Within HSE06, RbKAgF₆ (Cm) is found to have a largest absolute integrated magnetization in any Ag atomic sphere of 0.38 μ_B and a largest absolute integrated magnetization in any F atomic sphere of 0.24 μ_B. Within HSE06, Mn3FeNb8O24 (P2) is found to have a largest absolute integrated magnetization in any Mn atomic sphere of 4.23 μ_B and a largest absolute integrated magnetization in any Fe atomic sphere of 3.50 μ_B. MgCrO(PO₄) (C2/c) was studied in HSE06, where its largest absolute integrated magnetization in any Cr atomic sphere equals 2.32 μ_B. Within HSE06, K₅MnCl₈ (Cmmm) is found to have a largest absolute integrated magnetization in any Mn atomic sphere of 3.77 μ_B. Within HSE06, YbSb₂S₄ (Pnma) is found to have a largest absolute integrated magnetization in any Yb atomic sphere of 0.81 μ_B. Within HSE06, Ho₇FeI₁₂ (R-3) (remark: 4f moments left out) is found to have a largest absolute integrated magnetization in any Fe atomic sphere of 1.39 μ_B and a largest absolute integrated magnetization in any Ho atomic sphere of 0.11 μ_B. RhTiF₆ (P-1) was studied in HSE06, where its largest absolute integrated magnetization in any Rh atomic sphere equals 0.70 μ_B. Within HSE06, Sr2CoReO6 (P21/c) is found to have a largest absolute integrated magnetization in any Co atomic sphere of 2.62 μ_B and a largest absolute integrated magnetization in any Re atomic sphere of 0.42 μ_B. AgPb₂IrO₆ (R3) was studied in HSE06, where its largest absolute integrated magnetization in any Ir atomic sphere equals 0.83 μ_B and its largest absolute integrated magnetization in any O atomic sphere equals 0.14 μ_B. Within HSE06, Pb2MnO2Cl2 (C2/m) is found to have a largest absolute integrated magnetization in any Mn atomic sphere of 4.06 μ_B. Within HSE06, NaTl₂RuF₆ (Fm-3m) is found to have a largest absolute integrated magnetization in any Ru atomic sphere of 0.65 μ_B. CdV2O(PO4)2 (Pnma) was studied in HSE06, where its largest absolute integrated magnetization in any V atomic sphere equals 1.57 μ_B.